At the r²SCAN level, Ca3SrS4 [Cmmm, no. 65] shows a G of 40.6 GPa, a Young modulus of 99.0 GPa, a Poisson coefficient of 0.22, a ρ_calc of 2.88 g/cm3, a bulk modulus of elasticity of 58.8 GPa and a universal anisotropy of 0.28.

At the SevenNet-0 (machine-learned potential) level, MgGeP2 [I-42d] (-1% biaxial strain in the (100) plane) shows a lowest optical phonon frequency at Γ (imaginary shown as negative) of 99.08 cm^-1.

At the GGA-PBEsol level, Hf3ScCaN5 [C2/m, no. 12] shows a ρ_calc of 9.71 g/cm3, a formation energy with respect to competing phases of 25 meV atom⁻¹ and an electronic density of states at the Fermi level N(EF) of 0.19 per eV per atom.

At the r²SCAN level, La3SbO3 [C2/m] shows a number of electrons in occupied 5p states per Sb atom of 3.9, a DOS-weighted average of E − E_VBM over occupied Sb 5p states of -1.67 eV, a number of electrons in occupied 2p states per O atom of 4.7 and a DOS-weighted average of E − E_VBM over occupied O 2p states of -4.58 eV.

According to r²SCAN, Ga6PdSr [P4/mmm, no. 123] has a mean net atomic charge of Sr from Bader analysis of 1.36 e, a mean net atomic charge of Pd from Bader analysis of -0.93 e and a mean net atomic charge of Ga from Bader analysis of -0.07 e.

At the r2SCAN+U level, NiAlTeO6 [P42nm] shows a ρ_calc of 5.75 g/cm3.

According to r²SCAN, Ni3P2 [C2/m, no. 12] has a worst-axis resistivity scaling figure of merit ρ0 × λ of 17.3 ×10⁻¹⁶ Ω m².

At the optPBE-vdW level, monoclinic cobalt monogermanide shows a volume of 13.5 A^3/atom.

According to HSE, ordered inverse spinel magnesium orthostannate [P4122, no. 91] has a calculated band gap of 4.75 eV.

At the r2SCAN shifted to the HSE06 gap level, V2MgTe2O10 [P-1, no. 2] shows a refractive index in the long-wavelength limit of 2.29, an electronic part of the relative permittivity (εel) of 5.25, a refractive index at 589 nm of 2.41, a Δn(λ → ∞) of 0.238, a Δn(589 nm) of 0.309 and a V-number of 13.

At the r²SCAN level, MgPd9Sb2 [P4/mmm] shows a magnitude of CQ(Sb) of 6.59 MHz and a highest nuclear quadrupole resonance frequency of antimony of 1.98 MHz.

According to r²SCAN, CuCrZrS4 [P2/m] has an electron effective mass along [101] of 0.26 mₑ, an electron effective mass along [010] of 0.27 mₑ and an electron effective mass at 2° from [10−1] of 32 mₑ.

At the r2SCAN+rVV10 level, C12H14ClNO2S [P-1, no. 2] shows a principal component of the electric field gradient at the nitrogen site of -7.08 ×10²¹ V/m², a nitrogen electric field gradient (EFG) asymmetry parameter of 0.53, a magnitude of CQ(N) of 3.50 MHz, a highest nuclear quadrupole resonance frequency of nitrogen of 3.09 MHz, a principal component of the electric field gradient at the sulfur site of 19.6 ×10²¹ V/m² and a sulfur electric field gradient (EFG) asymmetry parameter of 0.97.

At the HISS+SOC level, Al4NP2As [Pmm2, no. 25] (uniaxial strain ∥ [001]: -1%) shows a calculated band gap of 1.93 eV.

At the r2SCAN+U level, Li2VBr2Cl2 [Cmmm] shows an electron effective mass of 4.00 mₑ.

According to r²SCAN, La2OSeF2 [R-3m, no. 166] has a ΔE_hull of 16 meV atom⁻¹, an E_coh of 6.26 eV/atom and a ρ_calc of 6.14 g/cm3.

According to r²SCAN, Fe2Tm2Si2C [C2/m, no. 12] (remark: metallic, and in good metals electrons carry most of the heat) has a B/G of 1.38, a compressional wave velocity of 5.22 km s⁻¹, a shear wave velocity of 3.17 km s⁻¹, a Debye-averaged speed of sound of 3.51 km s⁻¹, a characteristic Debye temperature Θ of 423 K and a minimum phonon thermal conductivity of 1.1 W/mK.

At the r²SCAN level, Zn2GeSiN4 [I-42m, no. 121] (for T = 600 K) shows a phonon frequency at 50% of cumulative κ_lat (grain size 100 nm) of 117 cm^-1 and a phonon frequency at 90% of cumulative κ_lat (grain size 100 nm) of 234 cm^-1.

According to r²SCAN, the (0 0 1) surface of CrB-type tungsten monoboride (terminated by a half layer of WB over WB) has an electron work function of 4.17 eV.

At the r2SCAN with HSE06's shift level, amorphous Hf0.59La0.36Mg0.05O1.77 (remark: a learned potential made the glass) shows a calculated band gap energy by the Tauc method of 5.512 eV and a refractive index at 633 nm of 2.052.

At the r²SCAN level, Mo7Nb3 [C2/m, no. 12] shows an incompressibility of 243 GPa.

At the r2SCAN+rVV10 with HSE06 band edges level, N on As's site in Ge2SiAs3 [C2/m] (site 4i at 0.34 0 0.33, in the growth that favours it most) shows a formation energy in the 0 charge state with the Fermi level at the valence band maximum of 2.42 eV.

According to r²SCAN, Al6Ga2Pt [Immm, no. 71] has an incompressibility of 92 GPa.

At the r²SCAN level, La2W2O13Te2 [P-1, no. 2] shows a ΔE_hull of 0.0 meV atom⁻¹, an E_coh of 5.87 eV/atom, a ρ_calc of 6.72 g/cm3 and a ΔEf with SOC of -2.420 eV/atom.